Simulation summary

Q: What does PBEsol give for FrTl2NbSe4 (I-42m)?
A: The volume of the unit cell (Z = 2) is 535.9 Å³.